DFT results

Task: estimate the r²SCAN result for the (01-12) surface of Re3C [R-3c].
Answer: E_surf 2.84 J m⁻²

Q: What does r2SCAN+rVV10 give for a (111̄)-oriented C₁₀H₈O₆Zn surface [C2/c] (terminated by O (out of CO), with a half layer of H, a half layer of H, H, H, C (out of CO) and C beneath)?
A: The E_surf is 0.26 J m⁻².

Q: What does r²SCAN give for a (001)-oriented MnCo₂ surface [Cmcm] (MnCo₂-terminated, with MnCo₂ beneath)?
A: The E_surf is 2.35 J m⁻².

Task: estimate the PBEsol result for the (10-10) surface of UIrAl [P-62m] (17.7 Å film).
Answer: E_surf 2.00 J m⁻²